First-principles data

At the r²SCAN level, corundum-type V2O3 (R-3c) shows a unit-cell volume (hexagonal axes, Z = 6) of 301.7 Å³ and a volume per atom of 10.06 Å³.